DFT results

MgBe2N2 (space group P-3m1), (0001) surface plane, top layer Be, then N, from the bulk band edges | r2SCAN meta-GGA | valence band maximum below the vacuum level: 4.56 eV
Rb2Gd4Cu4S9 (space group C2/m), (001) surface plane, top layer Cu, then S, from the bulk band edges | r2SCAN meta-GGA | valence band maximum below the vacuum level: 4.75 eV
Ca5Cu6O12 (space group P2/c), (001) surface plane, top layer half a layer of Cu, then O and Ca, from the bulk band edges | r2SCAN meta-GGA | valence band maximum below the vacuum level: 4.30 eV
ordered Mg0.25Cd0.75S (space group P-43m), (110) surface plane, top layer Cd2S2, then MgCdS2, from the bulk band edges | r2SCAN+rVV10 | valence band maximum below the vacuum level: 6.59 eV